{"compound": "Sr2Ta2O7(010)/Sr2NBr(10-14) heterojunction", "method": "r2SCAN+rVV10 with HSE06 band edges", "valence band offset ΔEv (positive if lower in Sr2NBr) [eV]": -3.57, "conduction band offset ΔEc (positive if lower in Sr2NBr) [eV]": -2.09}
{"compound": "tetragonal Al2Ag2La", "space_group": "I4/mmm", "system": "external pressure of 3 GPa", "method": "r2SCAN", "wavenumber of the lowest-lying optical phonon at the Brillouin zone centre (negative if imaginary) [cm^-1]": 67.79}
{"compound": "monoclinic SnNa2KF8", "space_group": "P2/m", "method": "HSE06", "calculated smallest direct band-gap energy Eg,dir [eV]": 4.47, "calculated band gap with SOC [eV]": 4.46}
{"compound": "orthorhombic CdSbAs", "space_group": "I2_12_12_1", "method": "r2SCANh", "mean atomic volume [Å³/atom]": 28}
{"compound": "trigonal MoW2Te4Se2", "space_group": "P3m1", "method": "r2SCAN+rVV10", "average electron effective mass [m0]": 0.68}
{"compound": "trigonal ordered W0.75Mo0.25SeS", "space_group": "P3m1", "method": "r2SCAN+rVV10 shifted to the HSE06 gap", "long-wavelength refractive index": 3.47, "ε_inf": 12.0, "refractive index n (λ = 589 nm)": 4.23, "long-wavelength refractive-index anisotropy": 0.731, "double refraction for 589 nm light": 1.406, "lowest photon energy with direct absorption coefficient α_dir ≥ 1 μm⁻¹ [eV]": 1.83}
{"compound": "Ta6Cu3Ag", "space_group": "Amm2", "method": "PET-OMAD-S (machine-learned potential)", "bulk modulus B [GPa]": 176}
{"compound": "MoP4", "space_group": "C2/c", "method": "r2SCAN", "ε1 at 633 nm": 17, "ε2 at 633 nm": 15}
{"compound": "monoclinic Ba2TeO5", "space_group": "C2", "method": "r2SCAN", "remark": "signs depend on the cell's orientation", "piezoelectric coefficient e34 [C m⁻²]": 0.11, "piezoelectric coefficient e36 [C m⁻²]": 0.02}
{"compound": "tetragonal Zn4RhTi5", "space_group": "P4/mmm", "method": "r2SCAN", "average Bader charge of Ti [e]": 1.17, "average Bader charge of Rh [e]": -1.63, "average Bader charge of Zn [e]": -1.06}
{"compound": "orthorhombic Cu5P", "space_group": "Cmmm", "method": "r2SCAN", "intraband plasma frequency [eV]": 6.46, "square root of the mean-square Fermi velocity [×10⁵ m/s]": 7.83, "bulk resistivity × electron mean free path [×10⁻¹⁶ Ω m²]": 9.66, "plasma frequency along the direction where it is lowest [eV]": 6.01, "maximum Drude plasma frequency [eV]": 6.99, "figure of merit ρλ along the optimal transport axis [×10⁻¹⁶ Ω m²]": 8.41}
{"compound": "tetragonal CuNi2Ti2", "space_group": "P4/mbm", "method": "r2SCAN", "Vzz at the Ti nucleus [×10²¹ V/m²]": -2.45, "EFG asymmetry parameter η at the Ti site": 0.90, "magnitude of e²qQ/h at the Ti site [MHz]": 14.7, "maximum titanium nuclear quadrupole resonance (NQR) frequency [MHz]": 2.86, "Vzz at the Ni nucleus [×10²¹ V/m²]": 5.50, "EFG asymmetry parameter η at the Ni site": 0.26}
{"compound": "rhombohedral Sc2SbTe", "space_group": "R-3m", "method": "SCAN+rVV10", "mean atomic volume [Å³/atom]": 25}
{"compound": "tetragonal Au2HfSc", "space_group": "P4/mmm", "method": "r2SCAN", "DOS(EF) [per eV per atom]": 0.86}
{"compound": "tetragonal Pt4Ti3Sb4", "space_group": "I-42m", "method": "r2SCAN", "bulk modulus B [GPa]": 134}
{"compound": "orthorhombic ordered In0.5Al0.5N", "space_group": "Pmc2_1", "method": "r2SCAN", "specific heat capacity at 300 K [kJ/(kg K)]": 0.411}
{"compound": "tetragonal SnAlPt2Ca", "space_group": "P4/nmm", "method": "r2SCAN", "bulk modulus B [GPa]": 100}
{"compound": "tetragonal Ni4Nb4TaP4", "space_group": "I4/m", "method": "r2SCAN", "450 nm reflectance [%]": 50, "550 nm reflectance [%]": 51, "633 nm reflectance [%]": 53, "650 nm reflectance [%]": 53}
{"compound": "tetragonal ordered VFeCoGa0.5Al0.5", "space_group": "P-4m2", "method": "r2SCAN", "intraband plasma frequency [eV]": 3.39, "square root of the mean-square Fermi velocity [×10⁵ m/s]": 3.81, "bulk resistivity × electron mean free path [×10⁻¹⁶ Ω m²]": 17.5, "plasma frequency along the direction where it is lowest [eV]": 3.00, "maximum Drude plasma frequency [eV]": 4.06, "figure of merit ρλ along the optimal transport axis [×10⁻¹⁶ Ω m²]": 12.6}
{"compound": "monoclinic CoOF3", "space_group": "C2/m", "method": "HSE06", "largest magnitude of the magnetisation integrated over one Co-centred atomic sphere [Bohr magnetons]": 3.16, "largest magnitude of the magnetisation integrated over one O-centred atomic sphere [Bohr magnetons]": 0.56, "largest magnitude of the magnetisation integrated over one F-centred atomic sphere [Bohr magnetons]": 0.21}
{"compound": "Cs3UCl7", "space_group": "Cm", "method": "HSE06", "calculated Eg [eV]": 3.2}
{"compound": "crystalline Zr3Mo on top of a-ZrO2, interfacial oxygen 4.5 nm⁻²", "method": "r2SCAN with HSE06 band edges", "remark": "a learned potential made the glass; doubtful", "barrier height ΦBp [eV]": 4.298}
{"compound": "orthorhombic Ni2Sc2Ge", "space_group": "Immm", "method": "r2SCAN", "mean atomic volume [Å³/atom]": 16}
{"compound": "monoclinic OsTlRbCl6", "space_group": "C2", "method": "r2SCAN+rVV10", "ΔEf [eV atom⁻¹]": -1.2}
{"compound": "cubic RhGdTe", "space_group": "F-43m", "method": "r2SCAN", "Curie point Tc [K]": 18, "magnetic ordering temperature in the mean-field approximation [K]": 21, "Weiss temperature [K]": 21, "magnon band width [meV]": 1.8, "spin wave stiffness D [meV Å²]": 8.2, "exchange stiffness parameter [pJ/m]": 0.33}
{"compound": "CaRe3(OH)3S4·3H2O", "space_group": "P-3", "method": "HSE06", "calculated Eg [eV]": 3.5}
{"compound": "hexagonal CoVSi", "space_group": "P-62m", "system": "fixed MnCoSi cell", "method": "r2SCAN", "mean density of states in a window of roughly ±0.2 eV centred on EF [states/eV per atom]": 0.731, "spin polarization near EF [%]": 16.62, "largest atomic spin magnetic moment [Bohr magnetons]": 0.697}
{"compound": "C16H11NO", "space_group": "P-1", "method": "HSE06", "calculated Eg [eV]": 2.9}
{"compound": "Mn2Ge3O8", "space_group": "C2/m", "system": "at 300 K", "method": "r2SCAN+U", "cubic-to-harmonic force ratio in percent at classical thermal displacements": 13, "100 × τ_4ph⁻¹/τ_total⁻¹ for heat-carrying modes": 4, "tunnelling contribution as a percentage of thermal conductivity": 4}
{"compound": "tetragonal UOTe (uranium oxytelluride)", "space_group": "P4/nmm", "method": "r2SCAN", "ratio of absorption cross-section to particle volume for a small sphere suspended in water at wavelengths of 400 to 700 nm [μm²/μm³]": 11, "ratio of absorption cross-section to particle volume for a small sphere suspended in water at wavelengths of 700 to 1350 nm [μm²/μm³]": 4.2}
{"compound": "Ta3Ru4Zn", "space_group": "Pmmm", "method": "r2SCAN", "intraband plasma frequency [eV]": 3.36, "square root of the mean-square Fermi velocity [×10⁵ m/s]": 4.25, "bulk resistivity × electron mean free path [×10⁻¹⁶ Ω m²]": 20.0, "plasma frequency along the direction where it is lowest [eV]": 2.21, "maximum Drude plasma frequency [eV]": 4.19, "figure of merit ρλ along the optimal transport axis [×10⁻¹⁶ Ω m²]": 12.6}
{"compound": "orthorhombic PuPbTl2F8", "space_group": "Pmmm", "method": "r2SCAN", "hole effective mass along the b axis [m0]": 3.2, "hole mass along the a-axis [m0]": 8.1, "hole effective mass along the c axis [m0]": 33}